{"formula": "KMgCuS2", "sg": "P2/c", "xc": "DFT-r2SCAN", "volume of the conventional unit cell [Å³]": 236.2, "number of formula units Z": 2, "volume per atom [Å³]": 23.62}
{"formula": "Ga4P3Bi", "sg": "Amm2", "xc": "DFT-PBE", "conventional cell volume [Å³]": 378.7, "number of atoms in the cell": 16}
{"formula": "RaBaBr4", "sg": "I41/amd, no. 141", "xc": "r2SCAN+rVV10", "volume of the unit cell (Z = 4) [Å³]": 932.4, "volume per atom [Å³]": 38.85}
{"formula": "SiGe3Te4I4", "sg": "P1", "xc": "PET-MAD-S 1.6+D3(BJ) (machine-learned potential)", "volume of the unit cell (12 atoms) [Å³]": 435.2}
{"formula": "Hg3TeCl4", "sg": "R3, no. 146", "xc": "DFT-PBE", "cell volume V (hexagonal axes, Z = 3) [Å³]": 864.5}
{"formula": "In2SbAl2As5", "sg": "R3m, no. 160", "xc": "PET-MAD-S 1.6 (machine-learned potential)", "conventional cell volume (hexagonal axes) [Å³]": 814.4, "number of formula units Z": 3, "volume per atom [Å³]": 27.15}
{"formula": "InSn2Bi", "sg": "I-42d, no. 122", "xc": "r2SCAN+rVV10", "cell volume (Z = 4) [Å³]": 589.6, "volume per atom [Å³]": 36.85}
{"formula": "Ag2SnBiTe4", "sg": "Cmmm", "xc": "DFT-r2SCAN", "cell volume V (16 atoms) [Å³]": 464.8}
{"formula": "La3CoNi", "sg": "C2/m", "xc": "DFT-r2SCAN", "unit-cell volume [Å³]": 512.2, "number of atoms in the cell": 20}
{"formula": "LaNp4O12", "sg": "C2/m, no. 12", "xc": "DFT-r2SCAN", "cell volume (Z = 2) [Å³]": 585.1, "volume per atom [Å³]": 17.21}
{"formula": "Tl2AgPu3O12", "sg": "R-3m, no. 166", "xc": "r2SCAN+U", "conventional cell volume (hexagonal axes, 54 atoms) [Å³]": 878.6}
{"formula": "MgLa2FeS6", "sg": "R-3, no. 148", "xc": "DFT-PBEsol", "cell volume V (hexagonal axes, Z = 3) [Å³]": 587.6}